Simulation summary

According to PET-MAD-S 1.6+D3(BJ) (machine-learned potential), Mg₆SeSTe₄ (C222) has a unit-cell volume of 715.1 Å³ and a number of atoms in the cell of 24.

According to r²SCAN, AgTaF₆ (R-3) has a unit-cell volume (hexagonal axes) of 323.3 Å³ and a number of atoms in the cell of 24.

At the HSE06 level, ordered LaIn₀.₂₅Al₀.₇₅N₂ (P3₁21) shows a unit-cell volume of 730.1 Å³, a number of atoms in the cell of 48 and a volume per atom of 15.21 Å³.

At the r2SCAN+rVV10 level, CdIn₂GeN₄ (I-42m) shows a unit-cell volume of 227.0 Å³ and a number of formula units Z of 2.

According to optB88-vdW, SnSi₂N₄ (P2₁/m) has a unit-cell volume of 175.8 Å³ and a number of atoms in the cell of 14.

According to PBE, VWSb2 (P-3m1) has a unit-cell volume of 85.48 Å³ and a number of formula units Z of 1.

At the PBE level, Fe3TeO6 (R3) shows a unit-cell volume (hexagonal axes) of 340.6 Å³ and a number of atoms in the cell of 30.

According to PBEsol, MgGeN2 (Cm) has a unit-cell volume (16 atoms) of 189.0 Å³.

At the r2SCAN+rVV10 level, BeCP2 (I-42d) shows a unit-cell volume (Z = 4) of 193.8 Å³.

At the r²SCAN level, NbNi₂B₂ (Cmc2₁) shows a unit-cell volume (20 atoms) of 194.6 Å³ and a volume per atom of 9.730 Å³.

At the r²SCAN level, TcSb (P2₁3) shows a unit-cell volume (Z = 4) of 144.6 Å³.

At the r²SCAN level, Sr2Ti2Sb2OF2 (I4/mmm) shows a unit-cell volume (Z = 2) of 355.2 Å³ and a volume per atom of 19.73 Å³.